Calculated properties

Sc2PS [P4/mmm] was studied in DFT-LDA, where its mean linear thermal expansion coefficient at 300 K equals 9.870 10⁻⁶/K, its mean Grüneisen parameter at 300 K equals 1.590, its heat capacity at constant pressure at 300 K equals 89.80 J/(mol K) and its entropy at 298.15 K equals 92.40 J/(mol K).
NiIn2 [Fm-3m, cubic] was studied in DFT (PBEsol), where its mean linear thermal expansion coefficient at 300 K equals 14.13 10⁻⁶/K, its mean Grüneisen parameter at 300 K equals 1.883, its heat capacity at constant pressure at 300 K equals 74.85 J/(mol K) and its entropy at 298.15 K equals 117.21 J/(mol K).